First-principles data

Task: estimate the r²SCAN+rVV10 result for CrSbTe₃ (space group Pnma).
Answer: electric field gradient Vzz at Cr -1.23 ×10²¹ V/m², chromium electric field gradient (EFG) asymmetry parameter 0.84, absolute value of eQV_zz/h at the chromium nucleus 4.45 MHz, highest pure quadrupole resonance frequency of chromium 2.47 MHz, electric field gradient Vzz at Sb -14.5 ×10²¹ V/m² and antimony electric field gradient (EFG) asymmetry parameter 0.29

Q: What does r²SCAN+rVV10 give for Rb₂BaMgBr₆ (space group P2₁/c)?
A: The mean net atomic charge of Rb from Bader analysis is 0.85 e, the mean net atomic charge of Ba from Bader analysis is 1.55 e, the mean net atomic charge of Mg from Bader analysis is 1.72 e and the mean net atomic charge of Br from Bader analysis is -0.83 e.

Q: What does r²SCAN give for Sc₂ZrGaN (space group P4/mmm)?
A: The mean net atomic charge of Sc from Bader analysis is 1.45 e, the mean net atomic charge of Zr from Bader analysis is 1.27 e, the mean net atomic charge of Ga from Bader analysis is -2.09 e and the mean net atomic charge of N from Bader analysis is -2.09 e.

Task: estimate the r²SCAN result for RbGaH₂ (space group Pnma).
Answer: n(Rb 4p) per atom summed over filled states 6.0, rubidium 4p band centre (filled states only, valence band top at zero) -12.28 eV, n(Ga 4s) per atom summed over filled states 1.0, gallium 4s band centre (filled states only, valence band top at zero) -7.05 eV, n(Ga 4p) per atom summed over filled states 2.4 and gallium 4p band centre (filled states only, valence band top at zero) -2.86 eV

Task: estimate the r²SCAN+rVV10 result for Ba₄BiAs₂ (space group I-42d).
Answer: formation energy -1.25 eV atom⁻¹

Q: What does r²SCAN give for Co₇Pb (space group I4/mmm) (remark: doubtful)?
A: The C44 is 100.4 GPa, the Poisson's ratio νH in the Hill approximation is 0.303, the longitudinal sound velocity vl (polycrystalline) is 4.906 km/s, the speed of sound (shear waves, polycrystal) is 2.608 km/s and the ΘD (elastic) is 374.0 K.

Q: What does strained cells' stresses (r²SCAN) give for Zn₂BiSb₃ (space group P4₁) (temperature: 600, bands: hse06, carriers: electrons, doping: 19)?
A: The longitudinal modulus used as AMSET input is 71 GPa.

Task: estimate the r²SCAN+rVV10 shifted to the HSE06 gap result for Rb4OF2 (space group Pbam).
Answer: refractive index n (λ → ∞) 1.61, electronic dielectric constant 2.58, refractive index at 589 nm 1.65, long-wavelength birefringence 0.004, birefringence (λ = 589 nm) 0.001 and constringence 17

Task: estimate the r²SCAN+D4 result for InAlGa₂As₄ (space group Amm2).
Answer: formation energy -0.45 eV atom⁻¹

Q: What does r²SCAN give for AuSnSb (space group P4₂22)?
A: The DOS near EF (about ±0.4 eV) is 0.383 states/eV per atom.

Q: What does HSE give for Br_Te in NaCl-type GaTe (1-in-27 replacement)?
A: The ΔE_sub is -0.29 eV.

Task: estimate the r²SCAN with HSE06 band edges result for C_P in InAl₂P₃ (space group Cc) (Wyckoff site 4a, (x, y, z) = (0.11, 0.42, 0.37), atomic chemical potentials minimizing the defect formation energy).
Answer: defect formation energy of the +1 charge state for EF at the valence band edge 3.17 eV, defect formation energy of the 0 charge state for EF at the valence band edge 2.77 eV and defect formation energy of the -1 charge state for EF at the valence band edge 2.83 eV

Q: What does r²SCAN+U+rVV10 give for CuFeI₂Cl₂ (space group P1)?
A: The electron effective mass mn* (density of states) is 11 m_e, the Nc at room temperature is 8.9e+20 cm^-3, the splitting between the lowest CB and the next like-spin CB is 0.16 eV, the hole effective mass mh* is 4.4 m_e, the density of states effective mass of holes is 4.0 m_e and the effective density of states for holes at room temperature is 2e+20 cm^-3.

Q: What does r²SCAN+rVV10 give for the (001) surface of MnGa₂Se₄ (space group P-42m) (terminated by half a layer of Mn, with 2 Se beneath)?
A: The occupied surface-state energy relative to the VBM is 0.54 eV and the direction-averaged surface stress (tensile positive) is -0.4 N/m.

Task: estimate the r²SCAN+rVV10 result for C14H14N2O (space group P-1).
Answer: electric field gradient Vzz at O -13.4 ×10²¹ V/m², oxygen electric field gradient (EFG) asymmetry parameter 0.40, absolute value of eQV_zz/h at the oxygen nucleus 8.32 MHz and highest pure quadrupole resonance frequency of oxygen 2.42 MHz

Q: What does HSE give for KTl₂AgF₈ (space group Pmmm)?
A: The calculated minimum direct band gap is 1.77 eV, the calculated band gap with SOC is 1.65 eV and the calculated minimum vertical band gap in the presence of SOC is 1.65 eV.

Q: What does r²SCAN give for HfTaTi₂N₄ (space group Pmm2) (in the unit cell of HfZrTi₂N₄)?
A: The DOS near EF (about ±0.2 eV) is 0.413 states/eV per atom.

Task: estimate the r²SCAN result for BaCu2Sb2 (space group I4/mmm).
Answer: density of states at the Fermi level 0.23 per eV per atom

Task: estimate the HSE result for LaCu₃Co₄O₁₂ (space group Im-3).
Answer: calculated minimum direct band gap 2.15 eV and calculated band gap with SOC 2.11 eV

Q: What does r²SCAN give for F on O's site next to interstitial H in HfSiO4 (space group I41/amd)?
A: The pair binding energy for (F_O–Hᵢ)•• from F_O• + Hᵢ• (> 0 is attractive) is -0.26 eV and the pair binding energy for (F_O–Hᵢ)× from F_O• + Hᵢ′ (> 0 is attractive) is 1.35 eV.

Task: estimate the r²SCAN+rVV10 result for Ba4SbAs2 (space group I-42d).
Answer: electric field gradient Vzz at Ba -6.60 ×10²¹ V/m², barium electric field gradient (EFG) asymmetry parameter 0.49, absolute value of eQV_zz/h at the barium nucleus 37.7 MHz, highest pure quadrupole resonance frequency of barium 19.6 MHz, electric field gradient Vzz at Sb 1.50 ×10²¹ V/m² and antimony electric field gradient (EFG) asymmetry parameter 0.00

Task: estimate the r²SCAN+rVV10 result for Na₂TcBr₆ (space group P2₁/c).
Answer: Br rms displacement from equilibrium along a, ⟨u_a²⟩^(1/2), at 298 K 0.159 Å, b-axis RMS displacement of Br at 298 K 0.148 Å and rms displacement of Br along c at 298 K 0.151 Å

Task: estimate the r²SCAN+rVV10 and r²SCAN result for BaP₃ (space group C2/m).
Answer: position of the strongest Raman peak 422 cm⁻¹, area percentage of the strongest Raman peak 48, Raman scattering efficiency of the most intense mode 7900 ×10⁻⁹ per cm per sr, Raman efficiency summed over all modes 16000 ×10⁻⁹ per cm per sr and average electronic contribution to the dielectric constant 8.84

Q: What does r²SCAN+rVV10 give for In(101) on top of AlSb(111)B?
A: The shortest film–substrate distance is 2.78 Å and the interfacial dipole is -0.392 eV.